Simulation summary

Calculations on WPd3 (Pm-3m) with PET-OMat-S (machine-learned potential) yield a volume of the conventional unit cell (Z = 1) of 61.08 Å³.

With HSE06, we obtain for Fr2AsOF5 (I4mm, tetragonal) a volume of the unit cell (Z = 2) of 408.2 Å³.

With optB88-vdW, we obtain for Cd3Pb2Se4Te (R3m) a cell volume (hexagonal axes) of 1063 Å³, a number of formula units Z of 3 and a volume per atom of 35.42 Å³.

With PBEsol, we obtain for ZrSi2O6 (C222) a cell volume V (18 atoms) of 310.4 Å³.